{"formula": "Cs2PtC2", "sg": "P-3m1", "case": "at 300 K", "xc": "r2SCAN", "50% thermal conductivity accumulation frequency at 100 nm grain size [cm⁻¹]": 120, "90% thermal conductivity accumulation frequency at 100 nm grain size [cm⁻¹]": 434}
{"formula": "Tl3Zn2MnF9", "sg": "P-3m1, trigonal", "xc": "r2SCAN+U", "magnitude of ms(Mn) with SOC [Bohr magnetons]": 4.28}
{"formula": "Sc8CAs3S3", "sg": "R-3m, rhombohedral", "xc": "r2SCAN", "λ_dip (reflectance) [nm]": 700, "reflectance at the local minimum of the reflection spectrum [%]": 22}
{"formula": "GaAl2As3", "sg": "Cc", "case": "(010) surface, ending in GaAlAs2 over Al2As2, from the bulk band edges", "xc": "HSE06", "E_vac − E_CBM [eV]": 3.58}
{"formula": "Hf5Mn4Cu", "sg": "P4/mmm, tetragonal", "xc": "r2SCAN", "density of states at the Fermi energy [per eV per atom]": 0.87}
{"formula": "Sn6SiO8", "sg": "F-43m, cubic", "case": "119Sn Mössbauer resonance", "xc": "r2SCAN", "Sn isomer shift δ (vs. CaSnO3 or SnO2) [mm/s]": 2.96, "nuclear quadrupole splitting of Sn [mm/s]": 2.75, "principal component of the electric field gradient at the tin site [×10²¹ V/m²]": -30.5, "asymmetry parameter η of the Sn EFG tensor": 0.75}
{"formula": "H2S", "sg": "Pbcm", "xc": "r2SCAN+rVV10", "average Bader charge of H [e]": 0.05, "average Bader charge of S [e]": -0.10}
{"formula": "chalcopyrite BeSiAs2", "case": "conduction electrons", "xc": "r2SCAN + spin-orbit coupling", "thermoelectric power at 600 K and a carrier density of 1e+18 cm⁻³ [uV/K]": -593, "thermoelectric power at 600 K and a carrier density of 1e+19 cm⁻³ [uV/K]": -396, "thermoelectric power at 600 K and a carrier density of 1e+20 cm⁻³ [uV/K]": -209, "thermoelectric power at 600 K and a carrier density of 1e+21 cm⁻³ [uV/K]": -76}